- indium gallium telluride InGa2Te3 (space group C2/m, No. 12), point defect I_Te, 4i, frac. coords. 0.47 0 0.68, growth conditions minimizing the defect's E_form: r²SCAN+rVV10 with HSE06 band edges defect formation energy at the valence band maximum (q = +1) -0.02 eV, defect formation energy at the valence band maximum (q = 0) 1.29 eV, defect formation energy at the valence band maximum (q = -1) 2.13 eV
- Cs2FeGeTe4 (space group I-42m): r2SCAN hole conductivity effective mass (directional harmonic mean) 1.651 mₑ, largest atomic spin magnetic moment 3.534 Bohr magnetons
- intermetallic CuAu6 (space group P4/mmm, No. 123): r2SCAN ε_2^inter(0.5 eV) 82, ε_2^inter(0.75 eV) 56, ε_2^inter(1 eV) 47, ε_2^inter(1.25 eV) 25, ε_2^inter(1.5 eV) 13, ε_2^inter(2 eV) 9.1
- SrCaAu2Zn2 (space group P-3m1): r2SCAN CIELAB lightness L* 81, CIELAB a* (+ red, − green) 1, yellowness (b*) -3, C* 3
- intermetallic Ba4YMg5 (space group P4/mmm, No. 123): r2SCAN Ba 5d PDOS at E_F (states/eV/Ba atom) 1.02, Y 4d PDOS at E_F (states/eV/Y atom) 1.42
- a-Ge47As16Se37 (at.%): r²SCAN+rVV10 (remark: a learned potential made the glass) harmonic phonon specific heat at 100 K 0.222 J g⁻¹ K⁻¹, harmonic phonon specific heat at 150 K 0.270 J g⁻¹ K⁻¹, harmonic phonon specific heat at 200 K 0.294 J g⁻¹ K⁻¹, harmonic phonon specific heat at 250 K 0.306 J g⁻¹ K⁻¹, harmonic phonon specific heat at 300 K 0.313 J g⁻¹ K⁻¹, harmonic phonon specific heat at 400 K 0.321 J g⁻¹ K⁻¹
- Lu5CSe4 (space group I4/m, No. 87): PBEsol (remark: without LO-TO splitting) highest optical phonon frequency at Γ 469 cm⁻¹
- barium titanium sulfide Ba2TiS4 (space group Pnma, No. 62), free carriers (electrons): r²SCAN + spin-orbit coupling highest power factor normalised by the relaxation time at 300 K 4.4 ×10¹⁰ W/(m K² s), highest power factor normalised by the relaxation time at 600 K 9.5 ×10¹⁰ W/(m K² s), highest power factor normalised by the relaxation time at 900 K 13 ×10¹⁰ W/(m K² s)
- MnCoPdGa (space group F-43m): r2SCAN Mn 3d orbital occupancy per atom 5.6, mean energy of the filled manganese 3d states measured from the Fermi level -2.60 eV, Co 3d orbital occupancy per atom 7.9, mean energy of the filled cobalt 3d states measured from the Fermi level -1.89 eV, Pd 4d orbital occupancy per atom 9.3, mean energy of the filled palladium 4d states measured from the Fermi level -3.94 eV
- strontium gallium telluride SrGa2Te4 (space group Cccm, No. 66): DD-r²SCANH with spin-orbit coupling DD-r2SCANH minimum direct gap minus fundamental gap 0.24 eV
- KAl3(SO4)2(OH)6 (space group R-3m, No. 166): revPBE C33 32.9 GPa, C44 22.2 GPa, C66 54.0 GPa
- TaPt2Ni (space group I-4m2): HISS+SOC calculated E_gap 0.0 eV